DFT results

In3GeO6 (Ia-3) by r²SCAN → unit cell volume (80 atoms) 1003 Å³, volume per atom 12.54 Å³
ZnLi2SiSeSTe2 (P1) by SOGGA → volume of the unit cell (8 atoms) 188.2 Å³
Ni2YSi2 (I4/mmm) by PET-OMAD-S (machine-learned potential) → volume of the conventional unit cell (10 atoms) 145.8 Å³
Fe6PtNi5 (P4/mmm) by PBE → cell volume V (12 atoms) 142.0 Å³
Mn2PbI6 (C2/m) by optB88-vdW → volume of the unit cell (18 atoms) 667.4 Å³
In6N2As3Sb (P3m1) by PET-OMat-S (machine-learned potential) → unit cell volume 309.4 Å³, number of atoms in the cell 12, volume per atom 25.78 Å³
B2 PdAl (Pm-3m) by RPBE → unit cell volume (2 atoms) 29.71 Å³
MgCd4Sr (P4/mmm) by MACE-MPA-0 (machine-learned potential) → volume of the conventional unit cell (Z = 1) 156.3 Å³
BiZr (P6_3/mmc) by PET-OMat-S (machine-learned potential) → unit cell volume 217.0 Å³, number of atoms in the cell 8
AuRhNi2Sc4 (R-3m) by r²SCAN → unit cell volume (hexagonal axes, Z = 3) 405.8 Å³, volume per atom 16.91 Å³
Al3Ga2In2Sb7 (R3m) by PBEsol → volume of the unit cell (hexagonal axes) 1282 Å³, number of formula units Z 3, volume per atom 30.52 Å³
perovskite ScErO3 by PBE → conventional cell volume (Z = 4) 245.8 Å³
La2TeI2 (R-3m) by r2SCAN+rVV10 → cell volume (hexagonal axes, Z = 3) 578.7 Å³, volume per atom 38.58 Å³
CaSrAsI (Pmm2) by PBEsol+D3(BJ) → volume of the unit cell 165.9 Å³, number of atoms in the cell 4
BiCoSb2 (Immm) by r2SCAN+rVV10 → unit cell volume (32 atoms) 767.7 Å³
L12 Pd3Ti by LDA → unit cell volume 56.30 Å³, number of formula units Z 1, volume per atom 14.07 Å³
Al4BaSe7 (Pc) by B3LYP → volume of the conventional unit cell (Z = 2) 686.6 Å³
SiF4 (I-43m) by r2SCAN+D4 → cell volume V (Z = 2) 147.3 Å³
Ga2Sc2La (I4/mmm) by PBEsol → unit cell volume 233.5 Å³, number of formula units Z 2
stannite-type AZTS by PET-MAD-S 1.6 (machine-learned potential) → volume of the conventional unit cell 367.2 Å³, number of atoms in the cell 16
ZrLa2S5 (Pnma) by r2SCAN+rVV10 → volume of the conventional unit cell (Z = 4) 700.2 Å³, volume per atom 21.88 Å³
Mg3Y3PtCu2 (P-62m) by PBEsol → cell volume 187.5 Å³, number of atoms in the cell 9, volume per atom 20.83 Å³
Ag2CaGe2 (I4/mmm) by OFR2 → unit cell volume (10 atoms) 198.2 Å³
Mo2VLu (P2/m) by PBE → cell volume (Z = 1) 69.81 Å³
Ge5S18 (P2) by optB86b-vdW → unit cell volume 582.1 Å³, number of atoms in the cell 23, volume per atom 25.31 Å³
RuWN2 (P3m1) by r²SCAN (remark: doubtful: it relaxed to a cell whose proportions differ from the given one's by over 8%) → unit cell volume 47.22 Å³, number of atoms in the cell 4
GaMo2Nb (P4_2/mmc) by r²SCAN → unit cell volume 125.8 Å³, number of formula units Z 2
BeNaP (P6_3/mmc) by LDA → cell volume (Z = 2) 97.48 Å³, volume per atom 16.25 Å³
Cu5Zn2Si (I4/mmm) by r²SCAN → unit-cell volume 192.5 Å³, number of formula units Z 2
Mn2AgCsCl6 (C2/c) by r2SCAN+U+rVV10 → unit-cell volume 1115 Å³, number of atoms in the cell 40
In3As2Sb (P3m1) by rSCAN → unit cell volume (Z = 1) 184.4 Å³
ZrHfAl4C5 (R3m) by SevenNet-l3i5 (machine-learned potential) → unit cell volume (hexagonal axes) 398.2 Å³, number of formula units Z 3